Calculated properties

Formula & Symmetry & Theory & Result \\
\hline
KThI$_4$ & C2/c, monoclinic & r2SCAN+rVV10 & D$_{calc}$ 5.42 g/cm³; formation energy with respect to competing phases -41 meV per atom; energy of cohesion 3.70 eV per atom; DOS at E$_F$ 0.13 per eV per atom \\
Na$_2$SnTeO$_6$ & R3, rhombohedral & r²SCAN & D$_{calc}$ 4.96 g/cm³; formation energy with respect to competing phases -33 meV per atom; energy of cohesion 4.15 eV per atom \\
Bi2Ge2Se5 & P-3m1 & r2SCAN+rVV10 & D$_{calc}$ 6.83 g/cm³; formation energy with respect to competing phases 41 meV per atom; energy of cohesion 3.28 eV per atom \\
ordered K$_{0.75}$Na$_{0.25}$F & R$\bar{3}$m, rhombohedral & r²SCAN & D$_{calc}$ 2.63 g/cm³; formation energy with respect to competing phases 56 meV per atom; energy of cohesion 3.77 eV per atom \\